{"compound": "Mo₃Se₄S₂", "space_group": "P3m1", "method": "r²SCAN and r²SCAN+rVV10", "ordinary refractive index": 3.897, "index of refraction for c-polarized light": 2.366}
{"compound": "La₂CuAlS₅", "space_group": "Cmc2₁", "method": "r²SCAN", "index of refraction for a-polarized light": 2.717, "nb": 2.680, "index of refraction for c-polarized light": 2.687}
{"compound": "HfP2S6", "space_group": "R3", "method": "r²SCAN", "ordinary refractive index": 2.564, "index of refraction for c-polarized light": 2.098}
{"compound": "lithium niobate-type MgTiO₃", "measured": "MgTiO3 (geikielite, R-3): refractive index 2.31 (single crystal, in the basal plane, natural mineral), refractive index 1.95 (single crystal, along c, natural mineral)", "method": "r²SCAN", "ordinary refractive index": 2.203, "index of refraction for c-polarized light": 2.089}